Computed values

PdSe (P42/mbc), Br_Se, site 16i at 0.11 0.82 0.22, in the growth that favours it most; r²SCAN with HSE06 band edges (remark: further charges may be stable); formation energy with Fermi level at valence band top (charge +1): 0.23 eV; formation energy with Fermi level at valence band top (charge 0): 1.14 eV
Cu2Rb3CsAs2 (Pm); r²SCAN+rVV10 shifted to the HSE06 gap; refractive index at 589 nm (at 32° from a): 2.55; refractive index at 589 nm (at 51° from c): 3.01; refractive index at 589 nm (along b): 3.23
YLa3K4S8 (R-3m); r²SCAN+rVV10; energy above hull: 8 meV/atom; cohesive energy: 5.03 eV/atom; density: 3.42 g/cm³
Sr3(BO3)2 (R-3c), (01-15) surface; DFT-r2SCAN; surface energy: 0.80 J/m²
Nd4O4Se3 (Amm2); DFT-r2SCAN; shear modulus: 34.6 GPa; Young's modulus: 91.8 GPa; Poisson ratio: 0.33; density: 6.60 g/cm³; hydrostatic bulk modulus: 87.1 GPa; universal anisotropy index: 3.3 [expt.: density 6.76 g/cm³ (directly measured density)]
ScTi2Ni4Ge4 (Immm); DFT-r2SCAN; plasma frequency: 2.25 eV; rms Fermi velocity: 1.93 ×10⁵ m/s; resistivity times mean free path: 23.3 ×10⁻¹⁶ Ω m²; lowest plasma frequency: 1.75 eV; highest plasma frequency: 2.46 eV; resistivity times mean free path along best axis: 20.3 ×10⁻¹⁶ Ω m²
Be2PbRb2F8 (R-3m); DFT-r2SCAN; electrons per atom (filled shells, Rb 4p): 6.0; band centre from the valence band top (filled shells, Rb 4p): -7.23 eV; electrons per atom (filled shells, Pb 6s): 1.9; band centre from the valence band top (filled shells, Pb 6s): -3.94 eV; electrons per atom (filled shells, Pb 6p): 0.6; band centre from the valence band top (filled shells, Pb 6p): -2.61 eV
VNb2Se4 (C2/m); DFT-HSE06; calculated band gap: 0.00 eV
melt-quenched amorphous Se0.56Sb0.44; r²SCAN+rVV10 (remark: a learned potential made the glass; this method failed its lab check; its conductivities tend to be low); Allen-Feldman thermal conductivity (600 K): 0.177 W/(m K)
C5H6OS2 (P21/c); r²SCAN+rVV10; energy above hull: 149 meV/atom; cohesive energy: 4.57 eV/atom; density: 1.60 g/cm³
Al7Cu2Ni3Pt2 (Amm2); DFT (LDA); calculated band gap: 0.00 eV
SnIn3I5 (P212121), (012)-oriented surface; r²SCAN+rVV10; surface energy: 0.23 J/m²
SnAlNb12Sb2 (Fm-3); DFT-r2SCAN; net magnetic moment: 0.00 μB per atom
ULi3O4 (I4/mmm), +1% uniaxial strain along [100]; PET-OMat-S (machine-learned potential); lowest optical phonon at the zone centre (negative if imaginary): 135.5 cm⁻¹
V2SiSe5 (P-1); r²SCAN+rVV10; density: 4.74 g/cm³; energy above competing phases: 40 meV/atom; cohesive energy: 4.30 eV/atom; states at Fermi level: 0.18 per eV per atom
InS (Pnnm), -1.2% biaxial strain in the (100) plane; vdW-DF2; energy relative to the unstrained cell: 1.266 meV/atom; mean in-plane stress, positive in tension: -0.604 GPa
Sn2GaNaF8 (P-1); DFT-r2SCAN; formation energy: -2.65 eV per atom
Ni2YCaP2 (P-3m1); DFT-r2SCAN; mean Bader charge (Ca): 1.41 e; mean Bader charge (Y): 1.79 e; mean Bader charge (Ni): -0.37 e; mean Bader charge (P): -1.23 e
C13H13F2NO5 (P-1); r²SCAN+rVV10; electron mass (at 4° from a): 5.5 m_e; electron mass (at 10° from the normal to the ac plane): 17 m_e
SrBa3Sb2O9 (P-1), p-type carriers; HSE06+SOC (remark: The holes are so heavy that they may hop rather than move in bands, which the calculation assumes); Seebeck coefficient at 600 K (doping 1e+18 per cm³): 783 μV/K; Seebeck coefficient at 600 K (doping 1e+19 per cm³): 585 μV/K; Seebeck coefficient at 600 K (doping 1e+20 per cm³): 387 μV/K; Seebeck coefficient at 600 K (doping 1e+21 per cm³): 190 μV/K
AlGaRh2Fe2Zr2 (P-4m2); DFT-r2SCAN; mean Bader charge (Zr): 1.50 e; mean Bader charge (Fe): -0.39 e; mean Bader charge (Rh): -1.72 e; mean Bader charge (Ga): -0.11 e; mean Bader charge (Al): 1.34 e
Zn3HgSe4 (P3m1), on the lattice of HgZn3S4; DD-RSH-CAM; calculated band gap: 2.07 eV
R-3 Ba2BiSbO6(11-20) on I-42d CuAlTe2(110); r²SCAN+rVV10 with HSE06 band edges; valence offset (film less substrate): -0.59 eV
NiLiAsO4 (Pnma); r²SCAN+U; volume: 10.6 Å³ per atom